DFT results

crystal	symmetry	system	functional	remark	calculated Eg [eV]	measured
TlSbO3	P-31c	-	DFT-HSE06	-	3.2	-
rhombohedral LiNaNb2O6	R3	-	PBE0	-	5.4	-
rhombohedral ClEu2PtSb	R3m	-	DFT-r2SCAN	-	0.0	-
monoclinic ordered Hf0.5Zr0.5S2	P2_1/c	-	HSE06@PBE	-	1.4	-
orthorhombic TiSiO4 (titanium orthosilicate)	Cmmm	-	GW (G₀W₀@PBE)	-	2.8	-
rhombohedral CeN2Sr	R-3m	-	DFT-r2SCAN	-	0.2	-
rhombohedral Co2La	R-3m	-	DFT-PBE	-	0.0	-
monoclinic ClO4PY4	C2/m	-	PBE0@PBE	-	2.2	-
B2 YIr	Pm-3m	-	PBEsol+SOC	-	0.0	-
monoclinic Bi5Ga6Sb	Cm	-1.5% uniaxial strain along [010]	DFT-r2SCAN	-	0.0	-
trigonal MnS5Zn4	P3m1	-	DFT (LDA)	-	0.2	-
zinc-blende ZnS	-	-	DFT-PBEsol	-	2.1	band gap 3.6 eV (sphalerite)
Tm2O2S	P-3m1	-	DFT-HSE06	4f levels left out	4.2	-
tetragonal GeLaPt	I4_1md	-	r2SCAN+rVV10	-	0.0	band gap 0 eV (tI12 (LaPtSi type), a metal, no gap)
orthorhombic H2MnNa2O	Cmc2_1	-	DFT-HSE06	-	3.5	-
Cs2RbBiCl6	P21/c	-	r2SCAN+rVV10	-	4.5	-
ordered Hf0.5Zr0.5O2	I-4m2	-	DD-RSH-CAM with spin-orbit coupling	-	7.2	-
monoclinic BeI3Li	C2/m	-	r2SCAN+rVV10	-	4.3	-
α-lithium gallate	R-3m	on the lattice of LiRhO2	HSE06@PBE	-	4.7	unstrained LiGaO2 (orthorhombic, Pna21): band gap 5.6 eV
cubic antiperovskite potassium auride oxide	-	-	PBE0@PBE	-	2.6	-
hexagonal CsLiO4Y2	P6_3/mmc	-	DFT-r2SCAN	-	3.5	-
tetragonal Be2EuRh2	I4/mmm	-	DFT-PBE	-	0.0	-
hexagonal CdTe (cadmium telluride)	P6_3/mmc	-	HSE03	-	0.0	CdTe (F-43m): band gap 1.45 eV (bulk)
tetragonal B2BaS4	P4/nbm	-	DFT-HSE06	-	3.4	-